DFT results

## NiV in I4_1/amd, No. 141
PBEsol+SOC results
net magnetic moment: 1.10 μB per formula unit

## Au3CsSe2 in P-3m1, No. 164
DFT-PBEsol results
net magnetic moment: 0.00 μB per formula unit

## CrAl in Pm-3m
AM05 results
remark: not the ground state
net magnetic moment: 2.66 μB per formula unit

## NiSrSi2O6 in C2/c, No. 15
r2SCAN+U results
net magnetic moment: 0.00 μB per formula unit